Simulation summary

r2SCAN meta-GGA predicts that B2 MgLa (space group Pm-3m) has a strongest Raman line efficiency of 0 ×10⁻⁹ per cm per sr and a total Raman efficiency of 0 ×10⁻⁹ per cm per sr.